Computed values

Compound  Space group  Method  Unit-cell volume [Å³]  Number of atoms in the cell
AlN2V4Zn  #187  DFT (r2SCAN)  93.12  8